Q: What does r2SCAN give for Sr2VO7P in Cm?
A: The bulk elastic modulus is 71 GPa.

Q: What does r2SCAN give for Fe2Hf in I4/mmm?
A: The V/N is 15 Å3/atom.

Task: estimate the r2SCAN result for CuRhSr6 in P-31c.
Answer: Drude plasma frequency 1.61 eV, RMS Fermi velocity 2.38 ×10⁵ m/s, interconnect figure of merit ρλ 50.7 ×10⁻¹⁶ Ω m², minimum plasma frequency 1.46 eV, highest plasma frequency ωp in any direction 1.86 eV and ρ × λ (best axis) 39.8 ×10⁻¹⁶ Ω m²

Task: estimate the r2SCAN result for Pt2Fe in I4/mmm.
Answer: mean Bader basin volume V_Bader of Fe 9.6 Å^3 and mean Bader basin volume V_Bader of Pt 16.7 Å^3

Q: What does r2SCAN give for Y2Co2Zn15 in R-3m?
A: The Y 4d PDOS at EF (states/eV/Y atom) is 0.77, the Co 3d PDOS at EF (states/eV/Co atom) is 0.73 and the Zn 3d PDOS at EF (states/eV/Zn atom) is 0.008.

Task: estimate the r2SCAN result for a neutral Cu-site vacancy in wurtz-stannite MgCu2SiSe4 (Cu-rich).
Answer: energy of formation 0.2 eV

Task: estimate the r2SCAN result for WV8Nb3 in P3m1.
Answer: occupation n_4d per Nb atom 4.3, normalized first moment of the occupied Nb 4d projected density of states about EF -1.68 eV, occupation n_3d per V atom 4.0, normalized first moment of the occupied V 3d projected density of states about EF -1.43 eV, occupation n_5d per W atom 4.9 and normalized first moment of the occupied W 5d projected density of states about EF -1.93 eV

Q: What does HSE06+SOC give for 3R-indium monoselenide?
A: The carrier concentration n = p in the undoped material at 600 K is 2e+14 per cm³ and the carrier concentration n = p in the undoped material at 900 K is 1.5e+16 per cm³.

Task: estimate the r2SCAN result for IrRb5O6 in C2/m.
Answer: abs(m_spin) on Ir (SOC) 0.71 μB and net spin moment with SOC 1.87 μB per formula unit

Task: estimate the r2SCAN result for Al2IrRhCa in P4/nmm.
Answer: imaginary part of the interband dielectric function at 0.5 eV 64, imaginary part of the interband dielectric function at 0.75 eV 51, imaginary part of the interband dielectric function at 1 eV 28, imaginary part of the interband dielectric function at 1.25 eV 25, imaginary part of the interband dielectric function at 1.5 eV 28 and imaginary part of the interband dielectric function at 2 eV 22

Q: What does r2SCAN give for tetragonal AIS?
A: The shallow-donor binding energy in the hydrogenic effective-mass approximation is 20.7 meV, the effective donor Bohr radius aD is 35.9 angstrom and the effective static dielectric constant seen by a point charge is 9.7.

Task: estimate the r2SCAN result for RuAsTe in P21.
Answer: average QTAIM charge of Ru -0.02 e, average QTAIM charge of As -0.07 e and average QTAIM charge of Te 0.09 e